DFT results

the SrSnO3/SrZrO3 heterojunction, coherently strained to (001)-oriented SrZrO3 was studied in a dielectric-dependent hybrid + spin-orbit coupling, where its valence band lineup (SrSnO3 measured from SrZrO3) equals -0.069 eV, its calculated energy gap of SrSnO3 equals 4.023 eV and its calculated energy gap of SrZrO3 equals 5.925 eV.

Within r2SCAN with HSE06 band edges, the hydrogen interstitial in scheelite-type KIO4 (at the chemical potentials of the host's decomposition phases) is found to have a defect formation energy at the valence band maximum (q = +1) of -1.57 eV, a defect formation energy at the valence band maximum (q = 0) of 1.22 eV and a defect formation energy at the valence band maximum (q = -1) of 4.06 eV.

Ti2V2C3 (C2/m, no. 12) was studied in DFT-r2SCAN, where its interband imaginary permittivity ε″ at 3 eV equals 14 and its interband imaginary permittivity ε″ at 5 eV equals 11.

La3Ni3Ge (C2/m) was studied in DFT-r2SCAN, where its N(E_F) equals 0.90 per eV per atom.

Ni2RhAl3 (P4/mmm, no. 123) was studied in DFT-r2SCAN, where its hyperbolic bandwidth equals 0.00 eV and its mean imaginary part of the interband dielectric function from 800 to 2500 nm equals 25.

Y2Rh6BC (Fm-3m) was studied in DFT-r2SCAN, where its average Bader charge of Y equals 1.76 e, its average Bader charge of Rh equals -0.44 e, its average Bader charge of B equals -0.15 e and its average Bader charge of C equals -0.75 e.

Within MACE-MPA-0 (machine-learned potential), HfAuZn4 (P6/mmm) (-0.8% uniaxial strain along [0001]) is found to have a strain energy per atom of 0.374 meV per atom and a uniaxial normal stress (compression negative) of -0.929 GPa.

Within MS1, a (10-10) slab of VMoP2 (P-3m1, no. 164) (t_film = 10.9 Å) is found to have a workfunction of 4.83 eV.

CaMg4Sn3 (P4/mmm) was studied in DFT-HSE06, where its N(E) within ~0.4 eV of E_F equals 0.162 states/eV per atom.

Cs2SnBrCl3 (I4mm, no. 107) was studied in r2SCAN+rVV10, where its energy separation ΔE to the next valence band equals 2.50 eV.

Ag2HgSiSTe3 (Cm, no. 8) was studied in revPBE0, where its calculated E_g equals 1.77 eV.

Within DFT-r2SCAN, BiZnF5 (P21/c, no. 14) is found to have a V/N of 14.2 Å³/atom.

Within r2SCAN + spin-orbit coupling, p-type transport in tetragonal PtS (remark: The undoped crystal's own electrons and holes change the coefficient by 10 μV/K or more up to 10¹⁸ per cm³ at 600 K and up to 10¹⁹ at 900 K, and the second set's often at heavier doping and lower temperature too. Those values, of which some even have their sign reversed, hang on the gap, and on giving electrons and holes the same relaxation time. r2SCAN usually makes a gap too narrow. HSE06 gives these bands a gap of 1.48 eV) is found to have a S at carrier concentration 1e+18 cm⁻³ and T = 900 K of -22 μV K⁻¹, a S at carrier concentration 1e+19 cm⁻³ and T = 900 K of 420 μV K⁻¹, a S at carrier concentration 1e+20 cm⁻³ and T = 900 K of 352 μV K⁻¹ and a S at carrier concentration 1e+21 cm⁻³ and T = 900 K of 186 μV K⁻¹.

Within r2SCAN+rVV10, CsRbTlAsTe3 (P213) is found to have a calculated density of 5.21 g/cc, a ΔE vs. competing phases of 20 meV per atom and an atomisation energy per atom of 2.75 eV atom⁻¹.

Within DFT-r2SCAN, AgZn(SO4)2 (C2/m, no. 12) (remark: has imaginary modes) is found to have a most imaginary phonon frequency of -88 cm⁻¹.

FeB(001) [Pnma] on ZnGeAs2(100) [I-42d] was studied in r2SCAN+rVV10 (remark: this method failed a lab check: work of separation), where its ideal work of separation equals 1.94 J m⁻².

Within r2SCAN+U, Rb3Sr2UO6 (C2/m, no. 12) is found to have an occupation n_4p per Rb atom of 5.9, an occupied Rb 4p band center relative to the valence band maximum of -11.47 eV, an occupation n_6d per U atom of 1.7, an occupied U 6d band center relative to the valence band maximum of -3.44 eV, an occupation n_5f per U atom of 2.6 and an occupied U 5f band center relative to the valence band maximum of -1.42 eV.

In experiments on SrF2 (Fm-3m), a = 5.78 Å and the density is 4.24 g/cm³ (293 K). Within DFT-r2SCAN, strontiofluorite (SrF2) (relaxed from the fluorite structure) is found to have an a-axis lattice constant of 5.797 Å, a calculated density of 4.284 g/cc, a mean nearest-neighbour (NN) spacing of 2.510 Å and a min. NN distance for Sr of 2.510 Å.

Within r2SCAN + spin-orbit coupling, AgBi2InS5 (Cmc21, no. 36) (remark: The undoped crystal's own electrons and holes change the coefficient by 10 μV/K or more up to 10¹⁸ per cm³ at 900 K, and the second set's often at heavier doping and lower temperature too. Those values hang on the gap, and on giving electrons and holes the same relaxation time. r2SCAN usually makes a gap too narrow. HSE06 gives these bands a gap of 1.51 eV) is found to have a S_undoped(600 K) with DOS scattering of -523 μV K⁻¹ and a S_undoped(900 K) with DOS scattering of -278 μV K⁻¹.

Within DFT-r2SCAN, Rh2CdGa (P4/mmm, no. 123) is found to have a reflectivity at 450 nm of 52 %, a reflectivity at 550 nm of 53 %, a reflectivity at 633 nm of 54 % and a reflectivity at 650 nm of 54 %.

Within DFT-r2SCAN, Sr2Ge2Si (P-1, no. 2) is found to have a V/N of 27.6 Å³/atom.

LaPd2Ga (R-3m, no. 166) was studied in MS2, where its N(E) within ~0.2 eV of E_F equals 0.561 states/eV per atom and its Fermi-surface average of v_F equals 5.380 10⁵ m/s.

orthorhombic CoSe2 was studied in DFT-r2SCAN, where its principal component of the electric field gradient at the cobalt site equals 2.06 ×10²¹ V/m², its asymmetry parameter η of the Co EFG tensor equals 0.71, its magnitude of e²qQ/h at the Co site equals 21.0 MHz, its maximum cobalt nuclear quadrupole resonance (NQR) frequency equals 4.25 MHz, its principal component of the electric field gradient at the selenium site equals 32.7 ×10²¹ V/m² and its asymmetry parameter η of the Se EFG tensor equals 0.29.

the KTaxNb1−xO3 (x = 0.25)/LaGaO3 heterojunction, coherently strained to (001)-oriented KTa0.25Nb0.75O3 was studied in a dielectric-dependent hybrid + spin-orbit coupling, where its valence band lineup (KTa0.25Nb0.75O3 measured from LaGaO3) equals 0.114 eV, its calculated energy gap of KTa0.25Nb0.75O3 equals 3.019 eV and its calculated energy gap of LaGaO3 equals 5.449 eV.

Pb4Cd2Se3Te3 (Cm, no. 8) (at a pressure of 1.5 GPa) was studied in DFT-PBEsol, where its V/N equals 27.9 Å³/atom.

Ba2MgPd4Sn3 (P-4m2, no. 115) was studied in DFT-r2SCAN, where its heat of formation equals -0.73 eV atom⁻¹.

Within r2SCAN + spin-orbit coupling, electrons in BaTeS3 (Pnma) is found to have a S at carrier concentration 1e+18 cm⁻³ and T = 900 K of -710 μV K⁻¹, a S at carrier concentration 1e+19 cm⁻³ and T = 900 K of -512 μV K⁻¹, a S at carrier concentration 1e+20 cm⁻³ and T = 900 K of -315 μV K⁻¹ and a S at carrier concentration 1e+21 cm⁻³ and T = 900 K of -130 μV K⁻¹.

Measurements on AlAsO4 (trigonal, P3121) find a bulk modulus of 36 GPa. Within DFT-r2SCAN, AlAsO4 (C2221, no. 20) is found to have a bandgap pressure coefficient α_P of 8.3 meV/GPa, a calculated change in band gap per unit volumetric strain of -0.13 eV, a calculated rate of change of the minimum vertical gap with the natural logarithm of volume of -0.13 eV and a bulk modulus of elasticity of 15.1 GPa.

Within DFT-HSE06, F on O's site in AgZnVO4 (I-4) is found to have a (1+/0) charge transition level above the VBM of 2.22 eV and a (1+/0) charge transition level below the CBM of 1.55 eV.

SrNiZn2Ga (P4/mmm, no. 123) was studied in DFT-r2SCAN, where its lightness in the CIE L*a*b* color space equals 78, its a* equals -1, its color parameter b* equals -6 and its CIE 1976 a,b chroma equals 6.

Within r2SCAN+rVV10, Sc2CI2 (P-3m1, no. 164) is found to have a compression modulus of 44 GPa.

A vacant oxygen site in SrGaO(BO3) (Pbam, no. 55) (8i site, fractional coordinates 0.01, 0.23, 0.3, growth regime where this defect forms most readily) was studied in r2SCAN with HSE06 band edges (remark: further charges may be stable; By its imaginary polar vibration the perfect crystal would distort at 0 K, and these numbers are for the undistorted form), where its defect formation energy at the valence band maximum (q = +2) equals -4.80 eV, its defect formation energy at the valence band maximum (q = +1) equals -0.58 eV and its defect formation energy at the valence band maximum (q = 0) equals 1.81 eV.